{"compound": "hexagonal Bi2 Cu1 Zr6", "space_group": "P6̄2m", "method": "PBEsol + SOC", "electron–phonon coupling constant λ": 0.37, "percentage of the electron-phonon coupling constant λ from the three lowest branches [%]": 19, "T_c [K]": 0.15, "anisotropic T_c [K]": 0.17, "Tc (McMillan) [K]": 0.17, "T_c^AD [K]": 0.17}
{"compound": "cubic Pt1 Sb1 Se1", "space_group": "P2₁3", "method": "PBEsol + SOC", "electron–phonon coupling constant λ": 0.49, "percentage of the electron-phonon coupling constant λ from the three lowest branches [%]": 17, "T_c [K]": 0.74, "anisotropic T_c [K]": 0.90, "Tc (McMillan) [K]": 0.86, "T_c^AD [K]": 0.88}
{"compound": "orthorhombic Ge1 O1 Ti3", "space_group": "Cmcm", "method": "r²SCAN", "electron–phonon coupling constant λ": 0.45, "percentage of the electron-phonon coupling constant λ from the three lowest branches [%]": 17, "T_c [K]": 0.99, "anisotropic T_c [K]": 1.2, "Tc (McMillan) [K]": 1.2, "T_c^AD [K]": 1.2}
{"compound": "ZrCu2P2", "space_group": "P-3m1", "method": "r²SCAN", "electron–phonon coupling constant λ": 0.13, "percentage of the electron-phonon coupling constant λ from the three lowest branches [%]": 19, "T_c [K]": 0.00, "anisotropic T_c [K]": 0.00, "electronic specific heat coefficient γ including electron-phonon enhancement [mJ/(K² mol of formula units)]": 1.5, "N(E_F) for both spins [per eV per atom]": 0.11}
{"compound": "tetragonal Cu4 K1 S3", "space_group": "P4/mmm", "method": "r²SCAN", "electron–phonon coupling constant λ": 0.27, "percentage of the electron-phonon coupling constant λ from the three lowest branches [%]": 36, "T_c [K]": 0.00, "anisotropic T_c [K]": 0.00, "electronic specific heat coefficient γ including electron-phonon enhancement [mJ/(K² mol of formula units)]": 10, "N(E_F) for both spins [per eV per atom]": 0.42}
{"compound": "cubic Os1 Zr1", "space_group": "Pm3̄m", "method": "r²SCAN", "electron–phonon coupling constant λ": 0.11, "percentage of the electron-phonon coupling constant λ from the three lowest branches [%]": 40, "T_c [K]": 0.00, "anisotropic T_c [K]": 0.00, "electronic specific heat coefficient γ including electron-phonon enhancement [mJ/(K² mol of formula units)]": 0.95, "N(E_F) for both spins [per eV per atom]": 0.18, "measured": "superconducting temperature 1.5 K"}
{"compound": "Pt3In7", "space_group": "Im-3m", "method": "r²SCAN", "electron–phonon coupling constant λ": 0.25, "percentage of the electron-phonon coupling constant λ from the three lowest branches [%]": 9, "T_c [K]": 0.00, "anisotropic T_c [K]": 0.00, "electronic specific heat coefficient γ including electron-phonon enhancement [mJ/(K² mol of formula units)]": 6.3, "N(E_F) for both spins [per eV per atom]": 0.21}
{"compound": "NiAs-type TiAs", "space_group": "P6₃/mmc", "method": "r²SCAN", "electron–phonon coupling constant λ": 0.33, "percentage of the electron-phonon coupling constant λ from the three lowest branches [%]": 36, "T_c [K]": 0.00, "anisotropic T_c [K]": 0.15, "electronic specific heat coefficient γ including electron-phonon enhancement [mJ/(K² mol of formula units)]": 5.1, "N(E_F) for both spins [per eV per atom]": 0.82}
{"compound": "orthorhombic Ca2 In1", "space_group": "Pnma", "method": "r²SCAN", "electron–phonon coupling constant λ": 0.32, "percentage of the electron-phonon coupling constant λ from the three lowest branches [%]": 29, "T_c [K]": 0.00, "anisotropic T_c [K]": 0.00, "electronic specific heat coefficient γ including electron-phonon enhancement [mJ/(K² mol of formula units)]": 5.4, "N(E_F) for both spins [per eV per atom]": 0.57}
{"compound": "YScPt2Ga2", "space_group": "P-3m1", "method": "PBEsol + SOC", "electron–phonon coupling constant λ": 0.62, "percentage of the electron-phonon coupling constant λ from the three lowest branches [%]": 57, "T_c [K]": 1.3, "anisotropic T_c [K]": 1.3, "Tc (McMillan) [K]": 1.6, "T_c^AD [K]": 1.6}
{"compound": "orthorhombic Nb1 P1 Ti1", "space_group": "Pnma", "method": "r²SCAN", "electron–phonon coupling constant λ": 0.24, "percentage of the electron-phonon coupling constant λ from the three lowest branches [%]": 13, "T_c [K]": 0.00, "anisotropic T_c [K]": 0.00, "electronic specific heat coefficient γ including electron-phonon enhancement [mJ/(K² mol of formula units)]": 2.7, "N(E_F) for both spins [per eV per atom]": 0.31}
{"compound": "orthorhombic Ag1 La2 Mg4 Ru1", "space_group": "Amm2", "method": "r²SCAN", "electron–phonon coupling constant λ": 0.48, "percentage of the electron-phonon coupling constant λ from the three lowest branches [%]": 32, "T_c [K]": 0.62, "anisotropic T_c [K]": 0.71, "Tc (McMillan) [K]": 0.73, "T_c^AD [K]": 0.74}
{"compound": "Sc5AsS4", "space_group": "Immm", "method": "r²SCAN", "electron–phonon coupling constant λ": 0.62, "percentage of the electron-phonon coupling constant λ from the three lowest branches [%]": 30, "T_c [K]": 3.5, "anisotropic T_c [K]": 4.0, "Tc (McMillan) [K]": 3.9, "T_c^AD [K]": 4.0}
{"compound": "rock-salt ThC", "space_group": "Fm-3m", "method": "PBEsol + SOC", "electron–phonon coupling constant λ": 0.90, "percentage of the electron-phonon coupling constant λ from the three lowest branches [%]": 23, "T_c [K]": 14, "anisotropic T_c [K]": 16, "Tc (McMillan) [K]": 15, "T_c^AD [K]": 16}
{"compound": "tetragonal La1 Rh2 Sn2", "space_group": "P4/nmm", "method": "PBEsol + SOC", "electron–phonon coupling constant λ": 0.62, "percentage of the electron-phonon coupling constant λ from the three lowest branches [%]": 33, "T_c [K]": 1.7, "anisotropic T_c [K]": 1.8, "Tc (McMillan) [K]": 1.9, "T_c^AD [K]": 1.9}
{"compound": "Fe7Co", "space_group": "Immm", "method": "GGA-PBEsol", "λ_ep (minority spin)": 0.25, "spin-resolved λ_tr for the minority channel": 0.25}
{"compound": "cubic Hf1 Pt1 Ru1 Zn1", "space_group": "F4̄3m", "method": "r²SCAN", "electron–phonon coupling constant λ": 0.05, "percentage of the electron-phonon coupling constant λ from the three lowest branches [%]": 49, "T_c [K]": 0.00, "anisotropic T_c [K]": 0.00, "electronic specific heat coefficient γ including electron-phonon enhancement [mJ/(K² mol of formula units)]": 0.81, "N(E_F) for both spins [per eV per atom]": 0.08}
{"compound": "hexagonal Au1 C2 Ga1 V4", "space_group": "P6̄m2", "method": "r²SCAN", "electron–phonon coupling constant λ": 0.26, "percentage of the electron-phonon coupling constant λ from the three lowest branches [%]": 14, "T_c [K]": 0.00, "anisotropic T_c [K]": 0.00, "electronic specific heat coefficient γ including electron-phonon enhancement [mJ/(K² mol of formula units)]": 11, "N(E_F) for both spins [per eV per atom]": 0.45}
{"compound": "rhombohedral In3 Se4", "space_group": "R3̄m", "method": "r²SCAN", "electron–phonon coupling constant λ": 0.72, "percentage of the electron-phonon coupling constant λ from the three lowest branches [%]": 54, "T_c [K]": 1.9, "anisotropic T_c [K]": 2.0, "Tc (McMillan) [K]": 2.2, "T_c^AD [K]": 2.2}
{"compound": "tetragonal Au4 Sc1 Y1", "space_group": "P4/mmm", "method": "r²SCAN", "electron–phonon coupling constant λ": 0.19, "percentage of the electron-phonon coupling constant λ from the three lowest branches [%]": 26, "T_c [K]": 0.00, "anisotropic T_c [K]": 0.00, "electronic specific heat coefficient γ including electron-phonon enhancement [mJ/(K² mol of formula units)]": 5.7, "N(E_F) for both spins [per eV per atom]": 0.34}
{"compound": "cubic Ca3 Ga4 Ni4", "space_group": "I4̄3m", "method": "r²SCAN", "electron–phonon coupling constant λ": 0.26, "percentage of the electron-phonon coupling constant λ from the three lowest branches [%]": 17, "T_c [K]": 0.00, "anisotropic T_c [K]": 0.00, "electronic specific heat coefficient γ including electron-phonon enhancement [mJ/(K² mol of formula units)]": 13, "N(E_F) for both spins [per eV per atom]": 0.40}
{"compound": "cubic Cu4 Pt1 Zr1", "space_group": "F4̄3m", "method": "PBEsol + SOC", "electron–phonon coupling constant λ": 0.14, "percentage of the electron-phonon coupling constant λ from the three lowest branches [%]": 22, "T_c [K]": 0.00, "anisotropic T_c [K]": 0.00, "electronic specific heat coefficient γ including electron-phonon enhancement [mJ/(K² mol of formula units)]": 3.7, "N(E_F) for both spins [per eV per atom]": 0.23}
{"compound": "rhombohedral Al1 Mg2 Ni3", "space_group": "R3̄m", "method": "r²SCAN", "electron–phonon coupling constant λ": 0.13, "percentage of the electron-phonon coupling constant λ from the three lowest branches [%]": 24, "T_c [K]": 0.00, "anisotropic T_c [K]": 0.00, "electronic specific heat coefficient γ including electron-phonon enhancement [mJ/(K² mol of formula units)]": 5.4, "N(E_F) for both spins [per eV per atom]": 0.33}
{"compound": "Ti4N5", "space_group": "I4/m", "method": "r²SCAN", "electron–phonon coupling constant λ": 1.01, "percentage of the electron-phonon coupling constant λ from the three lowest branches [%]": 53, "T_c [K]": 13, "anisotropic T_c [K]": 16, "Tc (McMillan) [K]": 15, "T_c^AD [K]": 16}